Calculated properties

Cu3AsSeS3 (Cm), at 300 K
functional: r²SCAN
phonon frequency at 50% of cumulative κ_lat (grain size 100 nm): 45 cm-1
phonon frequency at 90% of cumulative κ_lat (grain size 100 nm): 93 cm-1

orthorhombic SmBr₃ (Cmcm, orthorhombic), T/K = 600
functional: r²SCAN+rVV10
phonon frequency at 50% of cumulative κ_lat (grain size 100 nm): 44 cm-1
phonon frequency at 90% of cumulative κ_lat (grain size 100 nm): 119 cm-1

TlTbSe2 (R-3m), at 300 K
functional: r²SCAN+rVV10
phonon frequency at 50% of cumulative κ_lat (grain size 100 nm): 57 cm-1
phonon frequency at 90% of cumulative κ_lat (grain size 100 nm): 148 cm-1

monoclinic BaV₄O₉ (P2/c, monoclinic), T/K = 600
functional: r²SCAN+U
phonon frequency at 50% of cumulative κ_lat (grain size 100 nm): 69 cm-1
phonon frequency at 90% of cumulative κ_lat (grain size 100 nm): 311 cm-1

orthorhombic Cs₂HgSe₂ (Pbam, orthorhombic), T/K = 300
functional: r²SCAN+rVV10
phonon frequency at 50% of cumulative κ_lat (grain size 100 nm): 25 cm-1
phonon frequency at 90% of cumulative κ_lat (grain size 100 nm): 61 cm-1

tetragonal Ga₂TeS₄ (I4/m, tetragonal), T/K = 300
functional: r²SCAN+rVV10
phonon frequency at 50% of cumulative κ_lat (grain size 100 nm): 61 cm-1
phonon frequency at 90% of cumulative κ_lat (grain size 100 nm): 151 cm-1

triclinic AgSnF₆ (P-1, triclinic), T/K = 300
functional: r²SCAN
phonon frequency at 50% of cumulative κ_lat (grain size 100 nm): 49 cm-1
phonon frequency at 90% of cumulative κ_lat (grain size 100 nm): 241 cm-1

Rb3K5H8 (R-3m), at 300 K
functional: r²SCAN
phonon frequency at 50% of cumulative κ_lat (grain size 100 nm): 48 cm-1
phonon frequency at 90% of cumulative κ_lat (grain size 100 nm): 110 cm-1

trigonal Li₁₄P₂O₃N₆ (P-3, trigonal), T/K = 300
functional: r²SCAN
phonon frequency at 50% of cumulative κ_lat (grain size 100 nm): 121 cm-1
phonon frequency at 90% of cumulative κ_lat (grain size 100 nm): 260 cm-1

defect chalcopyrite CdGa₂Te₄, T/K = 300
functional: r²SCAN+rVV10
phonon frequency at 50% of cumulative κ_lat (grain size 100 nm): 34 cm-1
phonon frequency at 90% of cumulative κ_lat (grain size 100 nm): 69 cm-1

CaTaWO6 (P42nm), at 600 K
functional: r²SCAN+U
phonon frequency at 50% of cumulative κ_lat (grain size 100 nm): 74 cm-1
phonon frequency at 90% of cumulative κ_lat (grain size 100 nm): 259 cm-1

orthorhombic MgFeSiO₄ (Pnma, orthorhombic), T/K = 300
functional: r²SCAN+U
phonon frequency at 50% of cumulative κ_lat (grain size 100 nm): 107 cm-1
phonon frequency at 90% of cumulative κ_lat (grain size 100 nm): 272 cm-1

BaSiO3 (C2/c), at 300 K
functional: r²SCAN
phonon frequency at 50% of cumulative κ_lat (grain size 100 nm): 52 cm-1
phonon frequency at 90% of cumulative κ_lat (grain size 100 nm): 127 cm-1

cubic Ca₆SnO₈ (Fm-3m, cubic), T/K = 600
functional: r²SCAN
phonon frequency at 50% of cumulative κ_lat (grain size 100 nm): 95 cm-1
phonon frequency at 90% of cumulative κ_lat (grain size 100 nm): 268 cm-1

orthorhombic AuGeS (Pmn2₁, orthorhombic), T/K = 300
functional: r²SCAN
phonon frequency at 50% of cumulative κ_lat (grain size 100 nm): 51 cm-1
phonon frequency at 90% of cumulative κ_lat (grain size 100 nm): 146 cm-1

α-TiAu, T/K = 300
functional: r²SCAN
phonon frequency at 50% of cumulative κ_lat (grain size 100 nm): 65 cm-1
phonon frequency at 90% of cumulative κ_lat (grain size 100 nm): 217 cm-1

rhombohedral Y₃Mg₂TiS₈ (R-3m, rhombohedral), T/K = 300
functional: r²SCAN
phonon frequency at 50% of cumulative κ_lat (grain size 100 nm): 63 cm-1
phonon frequency at 90% of cumulative κ_lat (grain size 100 nm): 174 cm-1

tetragonal Cd₅TeS₄ (I-4m2, tetragonal), T/K = 300
functional: r²SCAN+rVV10
phonon frequency at 50% of cumulative κ_lat (grain size 100 nm): 47 cm-1
phonon frequency at 90% of cumulative κ_lat (grain size 100 nm): 106 cm-1

FeHfSbO6 (P42nm), at 300 K
functional: r²SCAN+U
phonon frequency at 50% of cumulative κ_lat (grain size 100 nm): 90 cm-1
phonon frequency at 90% of cumulative κ_lat (grain size 100 nm): 256 cm-1

beta-NaAlO₂, T/K = 600
functional: r²SCAN
phonon frequency at 50% of cumulative κ_lat (grain size 100 nm): 89 cm-1
phonon frequency at 90% of cumulative κ_lat (grain size 100 nm): 336 cm-1

monoclinic Cs₂Gd₆N₂Te₇ (C2/m, monoclinic), T/K = 300
functional: r²SCAN+rVV10
phonon frequency at 50% of cumulative κ_lat (grain size 100 nm): 39 cm-1
phonon frequency at 90% of cumulative κ_lat (grain size 100 nm): 292 cm-1